Task: estimate the r²SCAN+rVV10 with HSE06 band edges result for Cd on Al's site in defect chalcopyrite CdAl2Te4 in I-4 (site 2c at 0 0.5 0.25) (remark: further charges may be stable).
Answer: ε(0/1-) − E<sub>v</sub> 0.45 eV and E<sub>c</sub> − ε(0/1-) 2.12 eV

Q: What does HSE06 give for a hydrogen interstitial defect (H<sub>i</sub>) in anorthite (CAS2) in P-1?
A: The ε(1+/1-) − E<sub>v</sub> is 4.67 eV and the E<sub>c</sub> − ε(1+/1-) is 2.06 eV.